Computed values

Within r²SCAN, TaNbW2Co6Ni6 (space group Imm2) is found to have a mean nearest-neighbour (NN) distance of niobium for a coordination number of 12 of 2.557 Å.